Simulation summary

Within r2SCAN with HSE06 band edges, K substituting for Ba (KBa) in layered perovskite BaLa2In2O7 (under the most favorable growth conditions for the defect) (remark: further charges may be stable) is found to have an energy of formation for net charge +1 with the electron chemical potential at the VBM of 1.68 eV, an energy of formation for net charge 0 with the electron chemical potential at the VBM of 1.43 eV and an energy of formation for net charge -1 with the electron chemical potential at the VBM of 2.03 eV.